compound & symmetry & functional & result \\
\hline
trigonal Ni$_{5}$As$_{4}$S$_{2}$ & P-3m1 & DFT (r2SCAN) & cell volume V 162.6 Å³; number of formula units Z 1 \\
tetragonal HfZrSn$_{2}$As$_{2}$ & P4mm & DFT (PBEsol) & cell volume V 125.9 Å³; number of formula units Z 1 \\
monoclinic Hf$_{2}$CoSi$_{2}$ & C2/m & DFT (PBEsol) & cell volume V (Z = 4) 303.2 Å³; volume per atom 15.16 Å³ \\
monoclinic Al$_{2}$InGaP$_{4}$ & Pm & DFT (PBEsol) & cell volume V (8 atoms) 172.0 Å³ \\
rhombohedral ordered In$_{0.25}$Ga$_{0.75}$P & R3m & CAM-B3LYP & cell volume V (hexagonal axes, 24 atoms) 519.9 Å³ \\
rhombohedral ZnRuP$_{2}$ & R3m & DFT (PBE) & cell volume V (hexagonal axes, Z = 3) 229.9 Å³ \\
tetragonal La$_{2}$NbO$_{5}$ & I4/m & DFT (r2SCAN) & cell volume V (Z = 4) 499.5 Å³; volume per atom 15.61 Å³ \\
tetragonal FeBeSi & I4mm & DFT (r2SCAN) & cell volume V 57.18 Å³; number of formula units Z 2 \\
tetragonal Mn$_{4}$Ni$_{15}$Zn & P4/mmm & DFT (r2SCAN) & cell volume V (20 atoms) 222.6 Å³; volume per atom 11.13 Å³ \\
monoclinic Sr$_{2}$Sn$_{2}$AsP & Pm & DFT (r2SCAN) & cell volume V 174.7 Å³; number of atoms in the cell 6 \\
orthorhombic Li$_{7}$Rh$_{5}$Ir$_{2}$B$_{4}$ & Amm2 & DFT (r2SCAN) & cell volume V 445.3 Å³; number of atoms in the cell 36 \\
trigonal sulphur (S) & P3$_{2}$21 & PBE+D3(BJ) & cell volume V 69.14 Å³; number of atoms in the cell 3 \\
LaReN2 & I-42d & DFT (PBE) & cell volume V (16 atoms) 235.4 Å³; volume per atom 14.71 Å³ \\
orthorhombic K$_{2}$MnTiCl$_{6}$ & Pmc2$_{1}$ & r2SCAN+U+rVV10 & cell volume V (20 atoms) 507.6 Å³; volume per atom 25.38 Å³ \\
trigonal Sn$_{4}$Si & P-3m1 & DFT (r2SCAN) & cell volume V 156.3 Å³; number of formula units Z 1 \\
monoclinic silver antimony sulfide (AgSbS$_{2}$) & P2/c & DFT (r2SCAN) & cell volume V (Z = 4) 356.3 Å³ \\
hexagonal Re$_{2}$GaC & P-6m2 & PET-OMAD-S (machine-learned potential) & cell volume V 48.87 Å³; number of atoms in the cell 4 \\
monoclinic Al$_{2}$RhO$_{5}$ & C2/c & DFT (r2SCAN) & cell volume V (Z = 20) 1466 Å³ \\
orthorhombic PtIrBrCl$_{7}$ & C222 & r2SCAN+rVV10 & cell volume V 958.4 Å³; number of atoms in the cell 40; volume per atom 23.96 Å³ \\
cubic krypton (Kr) & Im-3m & HSE06+D3 & cell volume V 113.1 Å³; number of atoms in the cell 2 \\
trigonal Ca$_{5}$Bi$_{2}$Se$_{2}$S$_{6}$ & P-3m1 & r2SCAN+rVV10 & cell volume V 369.8 Å³; number of atoms in the cell 15; volume per atom 24.65 Å³ \\
HfZrNi4B4 & Cmmm & DFT (PBEsol) & cell volume V (20 atoms) 201.3 Å³ \\
Hf3SSe5 & P3m1 & r2SCAN+rVV10 & cell volume V 222.6 Å³; number of atoms in the cell 9; volume per atom 24.74 Å³ \\
trigonal Ti$_{2}$WMoS$_{8}$ & P3m1 & rev-vdW-DF2 & cell volume V (12 atoms) 220.6 Å³ \\
tetragonal Nb$_{3}$Mo$_{2}$Ru$_{2}$Ga$_{2}$ & I4/mmm & DFT (PBEsol) & cell volume V 275.4 Å³; number of atoms in the cell 18; volume per atom 15.30 Å³ \\
cubic LaRh$_{3}$B & Pm-3m & DFT (PBEsol) & cell volume V 76.12 Å³; number of formula units Z 1 \\
SrCo2(HAsO4)(AsO4)(OH)·H2O & P21/c & r2SCAN+U & cell volume V 804.8 Å³; number of atoms in the cell 76 \\
tetragonal Lu$_{2}$PdAg & P4/mmm & hybrid DFT (HSE06) & cell volume V (4 atoms) 86.58 Å³ \\
CoPtSi2 & Pm & DFT-LDA & cell volume V (Z = 4) 206.3 Å³ \\
tetragonal Na$_{2}$MnGe$_{2}$Se$_{6}$ & I4/mcm & hybrid DFT (HSE06) & cell volume V 1245 Å³; number of atoms in the cell 44 \\
cubic LiBa$_{4}$B$_{3}$N$_{6}$ & Im-3m & DFT (r2SCAN) & cell volume V 485.0 Å³; number of formula units Z 2; volume per atom 17.32 Å³ \\
Mg2Cu6C & Fm-3m & HSE12 & cell volume V (Z = 4) 457.6 Å³ \\